First-principles data

| compound | space group | theory | electron effective mass [m0] |
|---|---|---|---|
| Na₃Li₃MnI₈ (sodium lithium manganese iodide) | R3̄m, #166 | r2SCAN+U+rVV10 | 2.40 |
| CsHoBeS₃ (cesium holmium beryllium sulfide) | Cmcm, #63 | r2SCAN+rVV10 | 0.61 |
| Sr4TeS3 | Pm-3m | PBEsol+D3(BJ) | 0.36 |
| RbLiHgSe₂ (rubidium lithium mercury selenide) | I4̄m2, #119 | r2SCAN+rVV10 | 0.18 |